Calculated properties

With r²SCAN, we obtain for Ti3InO in Pm-3m, cubic a density of states within about 0.4 eV of the Fermi energy of 0.789 states/eV per atom, a spin polarization near the Fermi level of 19.75 % and a max. atomic spin moment ms of 0.686 μ_B.
With PET-MAD-S 1.6 (machine-learned potential), we obtain for TiW4Si3C8 in P3m1, trigonal a bulk modulus of 217 GPa.
With r²SCAN+rVV10, we obtain for HgCd2Te3 in Cmc2_1, orthorhombic a ⟨V_Bader⟩(Hg) of 29.6 Å^3, a ⟨V_Bader⟩(Cd) of 24.5 Å^3 and a ⟨V_Bader⟩(Te) of 42.9 Å^3.
With r²SCAN+rVV10 with HSE06 band edges, we obtain for Pbca PdSe2(001) on Pnma MoO3(100) a valence band discontinuity ΔEv (positive if higher in PdSe2) of 2.56 eV.